DFT results

tantalum niobium vanadium nitride Ta<sub>2</sub>Nb<sub>2</sub>VN<sub>5</sub> (Imm2) / DFT-PBEsol / conventional cell volume 203.4 Å³ / number of formula units Z 2
Ag (Fm-3m) / PET-OMat-S (machine-learned potential) / conventional cell volume (4 atoms) 71.45 Å³ / volume per atom 17.86 Å³
NiB2O4 (C2/c) / r2SCAN+U / conventional cell volume 230.4 Å³ / number of atoms in the cell 28
As<sub>2</sub>S (P2<sub>1</sub>/m) / r2SCAN+rVV10 / conventional cell volume (6 atoms) 144.6 Å³
SrCaLaBiO<sub>6</sub> (P-4n2) / DFT-r2SCAN / conventional cell volume (Z = 2) 297.0 Å³ / volume per atom 14.85 Å³
Ag2CdGeSSe3 (Aem2, #39) / DFT-PBEsol / conventional cell volume (32 atoms) 794.5 Å³ / volume per atom 24.83 Å³
V4Mn5Os (Cmmm) / PET-OMat-S (machine-learned potential) / conventional cell volume 243.9 Å³ / number of formula units Z 2
fcc Au / DFT (LDA) / conventional cell volume (4 atoms) 67.41 Å³ / volume per atom 16.85 Å³
Ni6In2SnSb (Pmm2) / DFT-r2SCAN / conventional cell volume (Z = 1) 154.1 Å³
Zn<sub>8</sub>SeTe<sub>7</sub> (Pmm2) / optPBE-vdW / conventional cell volume (16 atoms) 466.7 Å³
SrB<sub>2</sub>O<sub>3</sub>F<sub>2</sub> (P6<sub>3</sub>cm) / DFT-r2SCAN / conventional cell volume (Z = 2) 157.4 Å³
thallium lanthanum scandium oxide TlLa<sub>2</sub>ScO<sub>6</sub> (P2<sub>1</sub>/c) / DFT-r2SCAN / conventional cell volume (Z = 2) 284.8 Å³